Crystal & Space group & Functional & DOS(E$_{F}$) [per eV per atom] \\
\hline
Hf2Pd3Cu & P4mm & DFT (r2SCAN) & 0.30 \\
Sr3RuN3 & P63/m & DFT (r2SCAN) & 0.18 \\
La$_{2}$Co$_{3}$CuAs$_{4}$ & #115 & DFT (r2SCAN) & 0.33 \\
La$_{3}$TiP$_{5}$ & #193 & DFT (r2SCAN) & 0.24 \\